Calculated properties

r²SCAN+rVV10 run on Mg2O4Pd (001) (P4122, tetragonal) finished: E_surf = 1.81 J/m^2
DFT-r2SCAN run on Ag2MgSiS4 (I-42m), (101) surface finished: E_surf = 0.48 J/m^2
r²SCAN+rVV10 run on NO2 (02-21) (R-3, rhombohedral) (remark: perhaps lowered by a distortion) finished: E_surf = 0.05 J/m^2
DFT-r2SCAN run on CaGaLaO4 (110) (Pnma, orthorhombic) finished: E_surf = 1.34 J/m^2